Calculated properties

## AuGe2Si21O48 [C2]
r2SCAN results
conventional cell volume (144 atoms): 1882 Å³